{"compound": "chalcopyrite CdGeAs2", "space_group": "I-42d, No. 122", "system": "germanium antisite on the cadmium site (GeCd)", "method": "r²SCAN+rVV10 with HSE06 band edges", "remark": "further charges may be stable", "trap level E_t − E_v (+2/+1) [eV]": 0.39, "trap depth E_c − E_t (+2/+1) [eV]": 0.14}
{"compound": "crystalline TaTiC2 on amorphous HfSiO4 with 7 O/nm² between them", "method": "r²SCAN", "remark": "a learned potential made the glass", "Φ_m of the separated electrode [eV]": 5.067}
{"compound": "tetragonal Sc4RhPd3", "space_group": "P4/mmm, No. 123", "method": "r²SCAN", "average Bader volume of Sc [Å³]": 10.7, "average Bader volume of Rh [Å³]": 24.2, "average Bader volume of Pd [Å³]": 24.4}
{"compound": "chalcopyrite CuInSe2", "space_group": "I-42d", "method": "LDA", "frequency of the lowest Γ-point optical mode (negative values denote imaginary frequencies) [cm-1]": 57.99}
{"compound": "Li2Ti3Pd2AgIn3", "space_group": "Imm2", "system": "(110) surface", "method": "r²SCAN", "γ_surf [J m⁻²]": 1.34}
{"compound": "orthorhombic KNa2BO3", "space_group": "Pmmn, No. 59", "method": "HSE", "computed band-gap energy [eV]": 4.68}
{"compound": "VIr5", "space_group": "P4/mmm", "system": "on the lattice of VPt5", "method": "GGA-PBEsol", "frequency of the lowest Γ-point optical mode (negative values denote imaginary frequencies) [cm-1]": 66.58}
{"compound": "orthorhombic Ca3Cu2Ga9", "space_group": "Immm, No. 71", "method": "r²SCAN", "average Bader volume of Ca [Å³]": 13.5, "average Bader volume of Cu [Å³]": 16.2, "average Bader volume of Ga [Å³]": 20.1}